Crystal, Symmetry, Method, Remark, Result
GaPtSrY, Amm2, r2SCAN+SOC, -, cell volume 208.5 Å³; number of formula units Z 2
gray selenium, -, optB88-vdW, doubtful: it relaxed to a cell whose proportions differ from the given one's by over 8%, cell volume V (3 atoms) 80.59 Å³; volume per atom 26.86 Å³
MnGe2Se4, C2/m, r2SCAN+U+rVV10, -, cell volume V 709.8 Å³; number of formula units Z 4
AgCZr₂, Cmcm, DFT-r2SCAN, -, conventional cell volume (16 atoms) 270.1 Å³